Computed values

Crystal & Space group & System & Theory & Hole mobility from full matrix elements [cm²/(V s)] \\
\hline
indium aluminum antimonide InAl$_{2}$Sb$_{3}$ & #156 & carriers: holes & full matrix elements in PBEsol, on HSE06's bands & 850 \\